Calculated properties

Within r2SCAN with spin–orbit coupling, hole carriers in Sr3Al3Ge2SbO14 in #150 (remark: The holes are so heavy that they may hop rather than move in bands, which the calculation assumes) is found to have a Seebeck coefficient at 900 K (doping 1e+18 per cm³) of 843 μV/K, a Seebeck coefficient at 900 K (doping 1e+19 per cm³) of 645 μV/K, a Seebeck coefficient at 900 K (doping 1e+20 per cm³) of 446 μV/K and a Seebeck coefficient at 900 K (doping 1e+21 per cm³) of 248 μV/K. Electrons in the conduction band of AgBiMo2O8 in #119 was studied in HSE06 with spin–orbit coupling, where its Seebeck coefficient at 900 K (doping 1e+18 per cm³) equals -751 μV/K, its Seebeck coefficient at 900 K (doping 1e+19 per cm³) equals -553 μV/K, its Seebeck coefficient at 900 K (doping 1e+20 per cm³) equals -355 μV/K and its Seebeck coefficient at 900 K (doping 1e+21 per cm³) equals -162 μV/K. Hole carriers in dolomite-type SrSn(BO3)2 was studied in r2SCAN with spin–orbit coupling, where its Seebeck coefficient at 900 K (doping 1e+18 per cm³) equals 869 μV/K, its Seebeck coefficient at 900 K (doping 1e+19 per cm³) equals 671 μV/K, its Seebeck coefficient at 900 K (doping 1e+20 per cm³) equals 473 μV/K and its Seebeck coefficient at 900 K (doping 1e+21 per cm³) equals 276 μV/K. Hole carriers in MgAu2O4 in #88 was studied in HSE06 with spin–orbit coupling, where its Seebeck coefficient at 900 K (doping 1e+18 per cm³) equals 795 μV/K, its Seebeck coefficient at 900 K (doping 1e+19 per cm³) equals 597 μV/K, its Seebeck coefficient at 900 K (doping 1e+20 per cm³) equals 399 μV/K and its Seebeck coefficient at 900 K (doping 1e+21 per cm³) equals 202 μV/K.